DFT results

[r2SCAN+rVV10] Zn3Sn3P4 [P-1]: cell volume V (Z = 8) = 1891 Å³, volume per atom = 23.64 Å³
[DFT-PBEsol] orthorhombic NaAlH2 [Cmcm]: cell volume V = 244.6 Å³, number of atoms in the cell = 16
[r2SCAN+rVV10] trigonal LiPbNpCl6 [P-31c]: cell volume V = 493.9 Å³, number of formula units Z = 2, volume per atom = 27.44 Å³
[r2SCAN+rVV10] orthorhombic Y2GeAs [Cmcm]: cell volume V (16 atoms) = 378.2 Å³
[MACE-MPA-0 (machine-learned potential)] rhombohedral Pb5SSeTe3 [R3m] (remark: doubtful: it relaxed to a cell whose proportions differ from the given one's by over 8%): cell volume V (hexagonal axes) = 1280 Å³, number of formula units Z = 3
[DFT (r2SCAN)] Li3N [P6/mmm]: cell volume V = 44.08 Å³, number of atoms in the cell = 4, volume per atom = 11.02 Å³
[r2SCAN+U] trigonal Cu2AlCrO4 [P-3m1]: cell volume V (Z = 1) = 83.28 Å³
[DFT (r2SCAN)] orthorhombic Au4AgGa [Cmmm]: cell volume V = 207.1 Å³, number of atoms in the cell = 12